Computed values

With r2SCAN+D3(BJ), we obtain for ZnCdMg₂Te₄ (space group Amm2) a low-frequency dielectric constant of 9.

With HISS, we obtain for Ta₂Tl₄S₁₁ (space group P1̄) (geometry optimized at the r²SCAN+rVV10 level) a theoretical energy gap of 2.5 eV.

With DFT (r2SCAN), we obtain for LiSmSn (space group P63mc) a bulk modulus K of 55 GPa.

Calculations on C₄H₁₀N₄O₂ (space group P2₁/c) with HSE06+BSE yield a binding energy of the first direct exciton of 1.462 eV, an energy of the first bright exciton of 4.634 eV and a n(589 nm) with excitonic effects of 1.733.

Calculations on ordered Sn₀.₈₇₅Ge₀.₁₂₅ (space group Cm) with hybrid DFT (HSE06) (remark: doubtful: it includes the strain energy of another functional's geometry) yield an E_form of 0.0 eV per atom.

Calculations on an interstitial hydrogen atom (Hᵢ) in Ti₃GeO₈ (space group C222) (defect formation energy minimized over growth conditions) with r2SCAN with HSE06 band edges (remark: further charges may be stable) yield an E_form (EF at midgap) of -0.40 eV.

Calculations on InZnTi₆ (space group Pm3̄) with DFT (r2SCAN) yield an average volume per atom of 17 Å³/atom.

With DFT (r2SCAN), we obtain for FeGe₁₆Si₆O₄₈P (space group P1) a ρ_calc of 3.79 g/cm3, an energy above the convex hull of competing phases of 69 meV per atom and an E_coh of 5.33 eV per atom.

Calculations on the (100) surface plane of Ba₂AsCl (space group I4₁/amd) with DFT (r2SCAN) yield a surface IP of 3.0 eV.

With r2SCAN+rVV10, we obtain for Ag(111) on ZnF2(100) (rutile structure) (remark: this method failed a lab check: a work of adhesion's change between two substrates) an ideal work of separation (W_sep) of 0.48 J m-2, an effective work of adhesion min(W_sep, 2γ_metal) of 0.48 J m-2 and a contact angle θ of 128 °.

With DFT (r2SCAN), we obtain for CuCr5Se8 (space group F-43m) (at 300 K) (remark: metallic, and in good metals electrons carry most of the heat; the lattice part leaves out scattering by electrons, so may be too high) a phonon thermal conductivity (κph) of 4.9 W m-1 K-1, a lattice thermal conductivity without isotope scattering of 5.0 W m-1 K-1, a lattice thermal conductivity at a grain size of 100 nm of 3.0 W m-1 K-1, a phonon thermal diffusivity of 2.6 mm²/s, a constant-volume volumetric heat capacity ρc_v of 1.89 MJ/(m³ K) and a heat-capacity-weighted anharmonic linewidth-to-frequency ratio in percent of 1.0.

Calculations on Au₅PdSc₆ (space group Cmmm) with DFT (r2SCAN) yield an E_form of -0.9 eV per atom.

With r2SCAN+rVV10, we obtain for Ni₄MgAs₂ (space group P4₂/mnm) an average volume per atom of 13 Å³/atom.

With DFT (r2SCAN), we obtain for Mg3AgB4 (space group P-6m2) an E_form of -0.2 eV per atom.

With PBEsol on HSE06 bands, we obtain for holes in zirconium orthosilicate (ZrSiO₄) (space group I4₁/amd) (remark: Along at least one direction, the mobility isn't converged) a drift mobility μd at T = 300 K of 10 cm²/Vs, a weighted mobility μw at 300 K of 70 cm²/Vs, a diffusivity D (T = 300 K) of 0.26 cm²/s, a momentum relaxation time at 300 K of 13 fs, a conductivity effective mass at 300 K of 2.4 m₀ and a total DOS mass md* at T = 300 K of 3.6 m₀.

Calculations on C on Si's site in 21R-SiC (space group R3m) (site 3a at 0 0 0.62, in the growth that favours it most) with r2SCAN with HSE06 band edges yield an E_form (EF at midgap) of 3.35 eV.

Calculations on Rb4MnBr6 (space group R-3c) (at 300 K) with r2SCAN+U+rVV10 yield a 50% thermal conductivity accumulation frequency at 100 nm grain size of 28 1/cm and a 90% thermal conductivity accumulation frequency at 100 nm grain size of 79 1/cm.

With DFT (r2SCAN), we obtain for ZnCo₄Hf₅ (space group P4/mmm) (remark: metallic, and in good metals electrons carry most of the heat) a B/G ratio of 1.86, a P-wave velocity VP of 4.51 km s⁻¹, a transverse sound velocity of 2.53 km s⁻¹, a mean sound velocity vm of 2.81 km s⁻¹, a Debye characteristic temperature of 330 K and a theoretical minimum κL of 0.83 W m-1 K-1.

Calculations on PdPt₃Y₂Si₂ (space group P3m1) (at the lattice parameters of Y₂Pt₃PdGa₂) with DFT (r2SCAN) yield an ab-plane electron-phonon resistivity at 300 K of 17.36 uOhm cm, a phonon resistivity ρph parallel to c at T = 300 K of 52.95 uOhm cm, an electron-phonon interaction constant lambda of 0.447 and an electronic mean free path at T = 300 K of 6.503 nm.

Calculations on ZrIn₃F₇ (space group P1) with DFT (r2SCAN) (remark: signs depend on the cell's orientation) yield a frequency-doubling coefficient d11 of 8.36 pm/V, a frequency-doubling coefficient d31 of -3.88 pm/V, a frequency-doubling coefficient d14 of 3.41 pm/V, a frequency-doubling coefficient d16 of 2.33 pm/V, a frequency-doubling coefficient d33 of -1.98 pm/V and a frequency-doubling coefficient d23 of 1.29 pm/V.

With DFT-PBEsol, we obtain for PtY₂Te (space group R3m) a stiffness matrix element C13 of 58.91 GPa, a stiffness matrix element C33 of 122.7 GPa, a stiffness matrix element C44 of 45.38 GPa, a Poisson's ratio from the Hill-averaged bulk and shear moduli of 0.303, a polycrystalline longitudinal sound velocity of 3.873 km s⁻¹ and a transverse sound velocity vt of the polycrystalline aggregate of 2.059 km s⁻¹.

With DFT (r2SCAN), we obtain for Rh₆TaTi₅ (space group Immm) a first-neighbor distance r(Ti–Rh) of 2.57 Å and a first-neighbor distance r(Ti–Ta) of 2.74 Å.

Calculations on SnIn₈ (space group I4/mmm) with DFT (r2SCAN) yield an unscreened Drude plasma frequency ħω_p of 8.84 eV, a minimum unscreened plasma energy over polarizations of 8.67 eV, a position of the lowest plasmon resonance of 11.27 eV, a −ε1/ε2 at 633 nm of 2.2, a fraction of incident sunlight absorbed by an opaque specimen of 11 % and a visible light transmission (VLT) through a 10 nm film of 13 %.

With DFT (LDA), we obtain for Bi₂Ir₂SeS (space group P2₁) an average volume per atom of 20 Å³/atom.

Calculations on MgCdSTe (space group Pmm2) with PET-MAD-S 1.6+D3(BJ) (machine-learned potential) yield an average volume per atom of 28 Å³/atom.

With DFT (r2SCAN), we obtain for Mg₅YLa₄ (space group P4/mmm) a bulk modulus B of 34.9 GPa.

With DFT-PBEsol, we obtain for W₅Nb₂Ta (space group Cmcm) an E_form of -0.1 eV per atom.

With r2SCAN+rVV10, we obtain for LuPd(100) on BaTe₂(112) a closest atomic contact across the interface of 3.01 Å and a dipole-induced potential shift at the interface of 0.225 eV.

With DFT (r2SCAN), we obtain for Al₅CuPd₄ (space group P4/mmm) a Pd 4d contribution to N(EF) in states per eV per Pd atom of 0.17, a Cu 3d contribution to N(EF) in states per eV per Cu atom of 0.065 and an Al 3p contribution to N(EF) in states per eV per Al atom of 0.26.

Calculations on Pd₃NiTi₂HfAs₄ (space group Pm) with DFT (r2SCAN) yield a G of 55.2 GPa, a modulus of elasticity of 146 GPa, a Poisson's ratio of 0.33, a ρ_calc of 8.68 g/cm3, a bulk modulus B of 138 GPa and a universal anisotropic index of 0.21.

Calculations on the (001) surface plane of MnP-type platinum monogermanide (space group Pnma) with DFT (r2SCAN) yield a surface energy per unit area of 1.1 J m-2.

With DFT-PBEsol, we obtain for Au₃Sr (space group R3̄m) a theoretical energy gap of 0.0 eV.